First-principles data

compound; space group; theory; α²F-weighted log-average phonon energy from r2SCAN [meV]; λ⟨ω²⟩ (r2SCAN) [meV²]
TaGe; P213; r2SCAN; 15.4; 106